Calculated properties

crystal; symmetry; case; measured; functional; remark; result
Sc3Sb2Te; Immm; -; -; PBEsol + SOC; -; "ω_p 3.8 eV; ⟨v_F²⟩^(1/2) 0.60 ×10⁶ m/s; total DOS at the Fermi level (both spins) 0.37 per eV per atom; Eliashberg coupling constant λ 0.21; electron–phonon transport coupling constant λ_tr 0.26; λ_tr-weighted median phonon energy 22 meV"
AlAsO4; P3121; N on O's site, site 6c at 0.12 0.71 0.79, in the growth that favours it most; -; r2SCAN with HSE06 band edges; -; midgap formation energy 4.24 eV
MoZnN2; P-6m2; -; -; r2SCAN; -; "density 7.96 g cm⁻³; E_hull (compound itself excluded from the hull) 103 meV atom⁻¹; cohesive energy E_c 4.51 eV per atom"
BiPO4; P21/m; -; "density = 6.323 g/cm³; BiPO4 (monoclinic, P21/c): formation enthalpy = -1173 kJ/mol"; r2SCAN; -; "E_above_hull 0.0 meV atom⁻¹; cohesive energy E_c 4.93 eV per atom; density 6.19 g cm⁻³; SOC-corrected formation energy -1.998 eV per atom"
EuCaBr4; P2/m; -; -; r2SCAN+rVV10; -; "area-normalized exfoliation energy 9.9 meV/Å²; exfoliation energy per atom 54 meV atom⁻¹; exfoliation energy E_exf referenced to a more stable stacking sequence 10.5 meV/Å²; depth of the monolayer valence band maximum below the vacuum level 4.11 eV"
Sn4Cu3IrCa2; P-4m2; -; -; r2SCAN; -; "ħω_p 4.98 eV; Fermi-surface rms average of v_F 6.58 ×10⁵ m/s; ρλ 14.0 ×10⁻¹⁶ Ω m²; smallest principal plasma frequency 2.89 eV; plasma frequency along the direction where it is highest 5.75 eV; resistivity–mean free path product along the best axis 10.7 ×10⁻¹⁶ Ω m²"
La2OSe2; P21/c; -; -; r2SCAN+rVV10; -; formation energy -2.90 eV per atom
MnCoP2O7; P1; -; -; r2SCAN+U shifted to the HSE06 gap; -; "photon energy at which the direct absorption coefficient reaches 1 μm⁻¹ 5.19 eV; calculated absorption onset energy minus bandgap 0.62 eV; photon energy at which the direct absorption coefficient reaches 10 μm⁻¹ 7.23 eV; direct-transition absorption coefficient α(589 nm) 0.00 per μm; ideal solar cell efficiency for a 0.5 μm thick absorber with direct absorption only 0.0 %"
GaY4CSb; Cmcm; -; -; r2SCAN; -; "nearest-neighbour bond length d(Y–C) 2.38 Å; nearest-neighbour bond length d(Y–Ga) 3.07 Å; nearest-neighbour bond length d(Y–Sb) 3.11 Å"
Sc2GeTe; P63/mmc; -; -; r2SCAN; -; bulk modulus B 73 GPa
SnIrP; P21/c; -; -; r2SCAN; -; calculated electronic band gap E_g with SOC included 0.00 eV
Ga2S2Te; I41md; Ca substituting for Ga, 6.25% Ca; -; PBEsol; doubtful: the moment doesn't fit the electron count, so bands are partly filled on this k-mesh; "calculated largest gap near E_F 1.891 eV; calculated energy gap between occupied and unoccupied states 0.000 eV"
(11-1) Ba3S4I2 surface; C2/c; I termination above S and, on the other side, I termination above Ba; -; r2SCAN+rVV10; -; "γ_avg 0.41 J/m^2; E_SS − E_V (filled surface states) 0.18 eV; mean tensile surface stress τ (in-plane average) 0.4 N/m"
3R-WS2; -; -; -; r2SCAN and r2SCAN+rVV10; -; "highest linear electro-optical (Pockels) coefficient 1.12 pm/V; largest EO figure of merit n³r 28.5 pm/V; maximum electro-optic figure of merit n³r/ε (ε along the field) 2.61 pm/V"
PdSrTeO6; P312; -; -; r2SCAN; -; "rate of change of the top mode's frequency with pressure 5.2 cm-1/GPa; Grüneisen constant of the highest-frequency vibration 0.76; minimum mode Grüneisen parameter for frequencies at or above 50 cm-1 -0.04; modulus of volume elasticity 98 GPa"
C11H9N3O2S; P21; -; -; r2SCAN+rVV10; -; calculated minimum direct energy gap 1.17 eV
GaCdAsS; R3m; Ga on the Cd site (Ga_Cd), under the most favorable growth conditions for the defect; -; r2SCAN with HSE06 band edges; -; midgap formation energy 0.00 eV
InAuCu2S4; I-42m; -; -; r2SCAN; -; N(E_F) with SOC 0.69 per eV per atom
Ga3AgCa2; Fmmm; -; -; r2SCAN; -; "bare Drude plasma energy 4.64 eV; minimum principal-axis bare plasma energy ħω_p,min 4.03 eV; ħω of the lowest plasmon 12.24 eV; plasmonic FOM (−Re ε/Im ε) at 633 nm 0.27; solar energy absorption of an opaque layer 38 %; VLT (10 nm film) 31 %"
Y(SeO3)F; P21/m; Cr on Y's site; -; r2SCAN with HSE06 band edges; -; "zero-phonon line (ZPL) for hole capture at q = -1 3.84 eV; lattice reorganization energy λ (h⁺ capture, initial q = -1) 1.40 eV; mean energy of the phonons coupled to hole capture by a centre of charge -1 54 meV; lower bound on the Huang–Rhys factor S for hole capture in charge state -1 25.7; classical energy barrier for hole capture by multiphonon emission at charge -1 1.07 eV; luminescence peak if a centre of charge -1 captures a hole radiatively 2.45 eV"
orthorhombic CuSe2 (010) on cubic ScAl3 (111); -; -; -; r2SCAN+rVV10; -; "work of separation (WoS) 1.86 J/m^2; shortest film–substrate distance 2.37 Å; interfacial contact potential 0.808 eV"
C2HgN2Se2; C2/m; -; -; SevenNet-l3i5+D3(BJ) (machine-learned potential); doubtful: it relaxed to a cell whose proportions differ from the given one's by over 8%; atomic volume 21.2 Å^3/atom
Ra2SiO4; P-3m1; -; -; r2SCAN; -; formation energy -3.07 eV per atom
SnInAu; P-1; -; -; r2SCAN; -; "volume-normalised absorption cross-section of a small spherical particle in water over 400–700 nm 9.1 μm²/μm³; volume-normalised absorption cross-section of a small spherical particle in water over 700–1350 nm 2.9 μm²/μm³"